Calculated properties

Task: estimate the r2SCAN+rVV10 result for α-nickel molybdate (C2/m).
Answer: heat of formation -1.88 eV per atom
In the lab, it shows a formation enthalpy of -251.3 kcal/mol, or -1.816 eV/atom (298 K).

Task: estimate the r2SCAN result for Mo2Ag2Cu (I4mm).
Answer: lattice parameter a 2.665 Å, c lattice constant 21.45 Å, crystallographic density D_x 10.27 g/cm^3, mean nearest-neighbour distance 2.665 Å, shortest Cu nearest-neighbour distance 2.665 Å and maximum first-shell Cu–neighbour separation r_max 2.738 Å

Task: estimate the MACE-MPA-0 (machine-learned potential) result for PbSe2 (I4/mcm).
Answer: volume 27.4 A^3/atom

Task: estimate the r2SCAN result for Na3Th2NpN6 (C2/m).
Answer: volume 15.9 A^3/atom